When B2H2O5Sr [P2_1] is calculated with r2SCAN, with the LDA for the positron, the bulk positron lifetime is 165 ps.